Crystal	Space group	Functional	Volume of the unit cell [Å³]	Number of atoms in the cell
PbV2O6	C222	GGA-PBEsol	790.6	54